DFT results

IrPt₃Sn₈ intermetallic (space group Pm3̄m, no. 221); WC (remark: doubtful: it includes the strain energy of another functional's geometry); ΔE_mix vs. Fm3̄m PtSn₂ and Fm3̄m IrSn₂ -14.68 meV per atom